Cs2NbBr5Cl [I4mm, no. 107] by r²SCAN+rVV10 => me* in the ab plane 2.6 m_0, electron effective mass along the c axis 1.5 m_0
Sr4NiSb3O12 [Im-3m] by r²SCAN+U (remark: metallic, and in good metals electrons carry most of the heat) => ratio of bulk to shear moduli (K/G) 1.74, longitudinal acoustic velocity 6.56 km/s, shear-wave speed cs 3.75 km/s, mean acoustic wave velocity 4.16 km/s, Debye temperature (ΘD) 524 K, κ_min 1.4 W/(m·K)